Calculated properties

* BiHf7Si7BO32 in Pmm2: HSE06 hybrid DFT calculated band gap with spin-orbit coupling 1.71 eV
* YScO3 in Ia-3, random alloy: HSE06 hybrid DFT calculated band gap with spin-orbit coupling 5.82 eV, calculated least direct gap 5.87 eV; vs experiment: YScO3 (phase not stated): band gap 5.8 eV (film, co-sputtered on Ge)
* HfZr2Co in Cmcm, #63: r2SCAN meta-GGA calculated band gap with spin-orbit coupling 0.00 eV
* Y3SbTe2 in Immm, #71: HSE06 hybrid DFT calculated band gap with spin-orbit coupling 0.00 eV
* La2PbSe in I4_1/amd, #141: HSE06 hybrid DFT calculated band gap with spin-orbit coupling 0.00 eV
* Hf8C3N4 in C2/m, #12: r2SCAN meta-GGA calculated band gap with spin-orbit coupling 0.00 eV
* U2HfS6 in C2/m: r2SCAN+rVV10 calculated band gap with spin-orbit coupling 0.00 eV
* Ca11Bi10 in I4/mmm, #139: r2SCAN+rVV10 calculated band gap with spin-orbit coupling 0.00 eV